DFT results

Crystal & Space group & Functional & Convex hull distance ΔE_hull [meV/atom] & Crystal binding energy relative to isolated atoms [eV per atom] & Electronic density of states at the Fermi level N(EF) [per eV per atom] & Bare Sommerfeld coefficient [mJ/(mol K²)] & Calculated density [g/cm^3] \\
\hline
rhombohedral ordered Mg0.5Zn0.5In & R3m & r2SCAN & 120 & 1.98 & 0.32 & 1.52 & 6.00 \\
mu-Nb6Co7 & R-3m & r2SCAN & 37 & 5.59 & 0.88 & 27.0 & 8.94 \\